Computed values

formula; symmetry; theory; localized surface plasmon resonance quality factor −ε1/ε2 at 633 nm; total solar absorptance of an opaque surface [%]; fraction of daylight transmitted by a 10-nm-thick film [%]; interband ε2 averaged over 800–2500 nm
cubic TiMnNiAl; F4̄3m, cubic; r²SCAN; 0.11; 43; 25; 32